Calculated properties

1. CdSiAsP [Cc]: DFT-r2SCAN average Bader charge of Cd 0.62 e, average Bader charge of Si 1.75 e, average Bader charge of As -1.01 e, average Bader charge of P -1.37 e
2. Lu₂Ba₃O₅F₂ [I4/mmm]: DFT-r2SCAN average Bader charge of Ba 1.57 e, average Bader charge of Lu 2.14 e, average Bader charge of O -1.45 e, average Bader charge of F -0.88 e
3. GeF₃ [R-3]: DFT-r2SCAN average Bader charge of Ge 2.23 e, average Bader charge of F -0.74 e
4. Zn₅Au₂La [Immm]: DFT-r2SCAN average Bader charge of La 1.62 e, average Bader charge of Au -1.13 e, average Bader charge of Zn 0.13 e
5. KCu3O(SO4)2Cl [Pnma]: r2SCAN+U average Bader charge of K 0.89 e, average Bader charge of Cu 1.28 e, average Bader charge of S 4.07 e, average Bader charge of Cl -0.60 e, average Bader charge of O -1.36 e
6. Ge₂O₇S [Pmn2₁]: r2SCAN+rVV10 average Bader charge of Ge 2.56 e, average Bader charge of S 3.97 e, average Bader charge of O -1.30 e
7. In₂Sc₄CN [P-3m1]: DFT-r2SCAN average Bader charge of Sc 1.62 e, average Bader charge of In -1.11 e, average Bader charge of C -2.22 e, average Bader charge of N -2.04 e
8. AgBa₆P₂ [P-31m]: r2SCAN+rVV10 average Bader charge of Ba 1.03 e, average Bader charge of Ag -1.84 e, average Bader charge of P -1.95 e
9. PaCeLi₂Se₄ [P2/m]: DFT-r2SCAN average Bader charge of Li 0.91 e, average Bader charge of Ce 1.72 e, average Bader charge of Pa 1.92 e, average Bader charge of Se -1.36 e
10. Co₃VTi₂ [P4/mmm]: DFT-r2SCAN average Bader charge of Ti 1.33 e, average Bader charge of V 0.87 e, average Bader charge of Co -1.17 e
11. RhMgCaGe₂ [I-4m2]: DFT-r2SCAN average Bader charge of Ca 1.40 e, average Bader charge of Mg 1.58 e, average Bader charge of Rh -1.00 e, average Bader charge of Ge -0.99 e
12. Ga₅AuTe₈ [P-42m]: r2SCAN+rVV10 average Bader charge of Au -0.30 e, average Bader charge of Ga 0.67 e, average Bader charge of Te -0.38 e